DFT results

Hf2ZrTiO8 (space group No. 21) by PET-MAD-S 1.6+D3(BJ) (machine-learned potential) -> unit cell volume 321.0 Å³, number of formula units Z 2
MgSiO3 (space group No. 8) by DFT (r2SCAN) -> cell volume V 202.4 Å³, number of formula units Z 4, volume per atom 10.12 Å³
Mn4NiIr3 (space group No. 139) by DFT (PBEsol) -> cell volume (Z = 2) 210.0 Å³
SrNbS3 (space group Pm-3m) by r2SCAN+SOC -> volume of the unit cell 113.2 Å³, number of formula units Z 1